{"formula": "Li3YMn2Zr2N6", "sg": "Cm", "xc": "HSE06 hybrid DFT", "mean altermagnetic splitting in HSE06 [eV]": 0.078}